Simulation summary

RPBE predicts that the rhombohedral Li2BaMg2Si2 (10-11) surface [R-3m, #166] has an adsorption energy of N by RPBE of 0.15 eV.